Calculated properties

Within DFT-r2SCAN, the (110) surface of TiFeCoSi in F-43m is found to have a workfunction of 4.35 eV. Ba2TmNbO6 in Fm-3m was studied in DFT-r2SCAN, where its energy offset between the first and second valence bands equals 0.00 eV. Within DFT-r2SCAN, Na2N2F in R-3m is found to have a calculated band gap of 0.00 eV. Within DFT-r2SCAN, tetragonal Nb4Ni5Sn5 in No. 82 is found to have an electron density-of-states effective mass of 2.1 m₀, an effective conduction band density of states (300 K) of 7.8e+19 per cm³, an E_CB2 − E_CB1 of 0.07 eV, a mh of 2.3 m₀, a density of states effective mass of holes of 5.8 m₀ and a hole effective density of states (Nv) at 300 K of 3.5e+20 per cm³. tetragonal LiZn2GaO4 in No. 121 was studied in DFT-HSE06, where its lowest Γ-point phonon frequency excluding acoustic modes (imaginary reported as negative) equals 159.0 cm^-1. A (10-1)-oriented surface of monoclinic Y2PdGa in No. 11 (Y-terminated, with Y and Ga beneath) was studied in DFT-r2SCAN, where its half the trace of the surface stress tensor (tensile positive) equals 1.1 N/m. monoclinic BaMgSiSe4 in No. 11 was studied in r2SCAN+rVV10, where its calculated minimum direct energy gap equals 2.19 eV. Within DFT-PBEsol, tetragonal KAu2SbSe4 in No. 121 (fixed KAg2SbSe4 cell) is found to have an average distance from each atom to its closest neighbor of 2.673 angstrom and a mean distance between the gold site and the 4 closest atoms of 2.622 angstrom. The (001) surface of SrCuSn2 in Cmcm (4.5 Å film) was studied in SOGGA, where its workfunction equals 3.74 eV. Within DFT-r2SCAN, CaFe2O4-type BaGd2O4 is found to have a highest spin moment in any atom-centred sphere of 6.85 Bohr magnetons and an altermagnetic stabilisation energy, min E_other − min EAM of -1.7 meV per magnetic atom. monoclinic SrMnP2O7 in No. 14 (at 600 kelvin) was studied in r2SCAN+U, where its κL ∥ a (within one 100 nm grain) equals 1.3 W/m-K, its phonon thermal conductivity in the b direction inside one 100 nm grain equals 1.4 W/m-K and its lattice thermal conductivity κL of an individual 100 nm crystallite along the c axis equals 1.0 W/m-K. rocksalt GaN (+4.5% biaxial (110) strain at constant perpendicular cell length) was studied in DFT-PBEsol, where its lowest Γ-point phonon frequency excluding acoustic modes (imaginary reported as negative) equals -144.2 cm^-1. Within DFT-r2SCAN, a (001)-oriented surface of monoclinic La4Al2O9 in No. 14 (terminated by 2 O, with La, La, O, a half-occupied layer of O and Al beneath) is found to have a calculated band gap at the surface of 3.70 eV. monoclinic RbBiSiS4 in No. 14 was studied in r2SCAN and r2SCAN+rVV10, where its electronic contribution to the dielectric constant equals 5.55, its ε_ionic equals 16.8, its real part of the refractive index equals 2.36, its birefringence equals 0.503, its R (below Eg) equals 0.163 and its electronic part of the polarisability (αel) equals 26.4 Å³ per formula unit. Within B3LYP, tetragonal NdAlGe in No. 109 is found to have a Debye temperature θD of 336 K. Within DFT-r2SCAN, rhombohedral La3Se2SF3 in No. 155 (remark: without LO-TO splitting) is found to have a highest optical phonon frequency at Γ of 337 cm^-1.